First-principles data

- TaCl3 [C2/m]: MS2 unit cell volume 399.5 Å³, number of atoms in the cell 16, volume per atom 24.97 Å³
- orthorhombic Fr2As3 [Fmmm]: r2SCAN unit cell volume (40 atoms) 1697 Å³
- tetragonal Y3CuZn2 [P4/mmm]: HSE06 unit cell volume 135.1 Å³, number of atoms in the cell 6
- tetragonal Ba7SrTi8O24 [I4mm]: HSE06 unit cell volume 1022 Å³, number of formula units Z 2, volume per atom 12.77 Å³
- tetragonal ZnGaAl [P4mm]: PBE unit cell volume (Z = 1) 53.59 Å³
- trigonal NiCo2Ge2 [P3m1]: LDA unit cell volume (5 atoms) 60.91 Å³, volume per atom 12.18 Å³
- tetragonal Ga7PBi6 [I-4m2]: HSE06 unit cell volume 843.8 Å³, number of formula units Z 2, volume per atom 30.14 Å³
- monoclinic Mg2Cd3SSe4 [Cm]: PET-MAD-S 1.6 (machine-learned potential) unit cell volume 540.8 Å³, number of formula units Z 2, volume per atom 27.04 Å³
- monoclinic Ga3AlAs4 [Pc]: PBEsol unit cell volume 368.2 Å³, number of atoms in the cell 16
- tetragonal Hf2CuAl [P4/mmm]: r2SCAN unit cell volume (4 atoms) 69.96 Å³, volume per atom 17.49 Å³
- rhombohedral Al2Ga3As5 [R3m]: LDA unit cell volume (hexagonal axes, 30 atoms) 667.9 Å³
- monoclinic CsRbLi2Sn2S4 [Cm]: PBEsol unit cell volume 543.7 Å³, number of formula units Z 2, volume per atom 27.19 Å³
- monoclinic AlGa [Cm]: PET-OMAD-S (machine-learned potential) unit cell volume 522.9 Å³, number of formula units Z 12
- corundum-type Mg4Ta2O9 [P-3c1]: PBEsol unit cell volume (30 atoms) 323.0 Å³
- hexagonal TiMoC2 [P6_3/mmc]: r2SCAN unit cell volume (Z = 2) 80.64 Å³, volume per atom 10.08 Å³
- triclinic IrN2O7 [P1]: r2SCAN+rVV10 unit cell volume 960.0 Å³, number of atoms in the cell 80, volume per atom 12.00 Å³